At the hybrid DFT (HSE06) level, the (100) Ba2 Mg1 O6 Se1 surface [#225] (O-terminated, with 2 Ba beneath, from the bulk band edges) shows a surface ionisation energy of 4.44 eV.

According to DFT (r2SCAN), the (100) tantalum pentoxide surface [#59] (Ta2O5-terminated, with Ta2O5 beneath, from the bulk band edges) has a surface ionisation energy of 6.95 eV.

At the hybrid DFT (HSE06) level, the (100) sillenite-type Bi12TiO20 surface (terminated by 2 O, with Bi2O2 beneath, from the bulk band edges) shows a surface ionisation energy of 6.37 eV.

According to r²SCAN+rVV10, the (210) As1 Ca2 O1 Sb1 Sr2 surface [#107] (As1 Ca2 O1 Sb1 Sr2-terminated, with As1 Ca2 O1 Sb1 Sr2 beneath, from the bulk band edges) has a surface ionisation energy of 3.50 eV.

At the TASK level, the (010) Cd2 Mg2 S3 Se1 surface [#8] (6.2 Å film) shows a surface ionisation energy of 6.22 eV.

At the hybrid DFT (HSE06) level, the (010) Se3 Ta2 surface [#11] (10.1 Å film) shows a surface ionisation energy of 4.80 eV.

At the hybrid DFT (HSE06) level, the (010) Ag2 O8 P2 V1 surface [#14] (O-terminated, with Ag beneath, from the bulk band edges) shows a surface ionisation energy of 7.22 eV.

At the DFT (r2SCAN) level, the (100) Ca2 O5 Te1 surface [#15] (Ca-terminated, with 2 O beneath, from the bulk band edges) shows a surface ionisation energy of 4.38 eV.